First-principles data

SnMnMgO4 (space group Imma, No. 74); HSE06 hybrid DFT; calculated direct band gap 1.65 eV; calculated E_gap with SO coupling 1.65 eV
Li6LaAs3 (space group P31m); HSE06 hybrid DFT; calculated direct band gap 1.65 eV; calculated E_gap with SO coupling 1.09 eV